vdW-DF3-opt2 predicts that V$_{2}$Ba$_{2}$Te$_{2}$O$_{11}$ [P2$_{1}$/m, #11] has a calculated least direct gap of 3.17 eV.

r2SCAN+rVV10 predicts that Pb$_{2}$F$_{3}$ [Im-3m, #229] has a volume of 18.8 Å³/atom.

r2SCAN+rVV10 gives RuBiO$_{5}$ [C2/c, #15] a formation energy of -0.93 eV/atom.

r2SCAN+rVV10 predicts that ZrNpLiSe$_{4}$ [Imma, #74] has a plasma frequency of 0.36 eV, a rms Fermi velocity of 1.52 ×10⁵ m/s, a resistivity times mean free path of 641 ×10⁻¹⁶ Ω m², a lowest plasma frequency of 0.20 eV, a highest plasma frequency of 0.43 eV and a resistivity times mean free path along best axis of 425 ×10⁻¹⁶ Ω m².

r²SCAN predicts that Cd8S6SeTe [R3m] has a lattice constant a of 4.236 Å, a lattice constant c of 83.15 Å, a density of 5.006 g/cm³ and a mean distance to the nearest neighbour of 2.573 Å.

PET-MAD-S 1.6+D3(BJ) (machine-learned potential) gives trigonal Se (+3.38% [0001]/[1-100] shear strain) a lowest optical phonon at the zone centre (negative if imaginary) of 94.10 cm⁻¹.

r²SCAN gives Ga$_{4}$Ir$_{2}$ScY [Amm2, #38] a field gradient Vzz (Y) of -8.30 ×10²¹ V/m², a field gradient's asymmetry (Y) of 0.74, a field gradient Vzz (Sc) of -3.81 ×10²¹ V/m², a field gradient's asymmetry (Sc) of 0.73, a quadrupole coupling size (Sc) of 20.3 MHz and a highest NQR line (Sc) of 4.10 MHz.

GGA-PBEsol gives MgHg4Se2Te3 [I-4m2] a lowest optical phonon at the zone centre (negative if imaginary) of 17.59 cm⁻¹.